r2SCAN+D3(BJ) predicts that molybdenum (Mo) has a cell volume of 30.87 Å³ and a number of atoms in the cell of 2.

PET-OMat-S (machine-learned potential) predicts that Ru5Rh (Cm) has a volume of the unit cell of 165.7 Å³, a number of formula units Z of 2 and a volume per atom of 13.81 Å³.

BEEF-vdW predicts that CaRhP (Pnma) has a unit-cell volume of 213.6 Å³ and a number of atoms in the cell of 12.

DFT (r2SCAN) gives protactinium americium oxide (PaAmO₄) (P4/mmm) a volume of the conventional unit cell of 80.46 Å³ and a number of formula units Z of 1.

rev-vdW-DF2 predicts that As4SO7 (P-1) has a volume of the conventional unit cell (Z = 2) of 395.9 Å³ and a volume per atom of 16.50 Å³.

SevenNet-l3i5 (machine-learned potential) gives TiNbCN (P4/mmm) a unit cell volume (4 atoms) of 42.63 Å³ and a volume per atom of 10.66 Å³.

DFT-PBE predicts that TiSn3S8 (R-3m) has a cell volume V (hexagonal axes) of 848.3 Å³ and a number of formula units Z of 3.

DFT (r2SCAN) predicts that molybdenum aluminum silicide (MoAlSi) (Fdd2) has a unit cell volume of 340.1 Å³ and a number of atoms in the cell of 24.

DFT (r2SCAN) gives calcium scandium gallium oxide (Ca₂ScGaO₅) (Ima2) a unit cell volume of 466.6 Å³ and a number of formula units Z of 4.

PET-MAD-S 1.6 (machine-learned potential) gives barium silver titanium selenide (BaAg₂TiSe₄) (I222) a unit cell volume (16 atoms) of 435.1 Å³.

r2SCAN+D3(BJ) gives Al₂TeSe (R3m) a unit-cell volume (hexagonal axes) of 336.0 Å³ and a number of formula units Z of 3.

r2SCAN+U gives barium copper fluoride (BaCu₂F₆) (C2/m) a unit cell volume (18 atoms) of 280.6 Å³.

PET-OMAD-S (machine-learned potential) predicts that Li3BiO4 (Pmn21) has a volume of the unit cell (16 atoms) of 190.9 Å³.

hybrid DFT (HSE06) predicts that γ-silver monoiodide has a conventional cell volume of 290.7 Å³ and a number of atoms in the cell of 8.

PET-OMAD-S (machine-learned potential) gives SbTeSe (C2/m) a cell volume V (Z = 4) of 339.6 Å³.

rev-vdW-DF2 predicts that CuBi (Pmma) has a conventional cell volume of 172.8 Å³, a number of formula units Z of 4 and a volume per atom of 21.60 Å³.